First-principles data

At the HSE06 level, NaCaPuF6 (space group P3, no. 143) shows a calculated direct gap E_g^dir of 3.64 eV.

According to r2SCAN+rVV10, CsKSiSe3 (space group C2/m, no. 12) has an energy above the ground-state hull of 1 meV/atom, a crystal binding energy relative to isolated atoms of 3.60 eV/atom and a ρ of 3.66 g/cm3.